Simulation summary

r2SCAN predicts that YbAuSi (P63/mmc) has a bulk modulus of 83 GPa. PBE predicts that rock-salt RbBr (Fm-3m) has a bulk modulus of 12 GPa. Measurements on it find a bulk modulus of 13 GPa (NaCl structure, 298 K, adiabatic).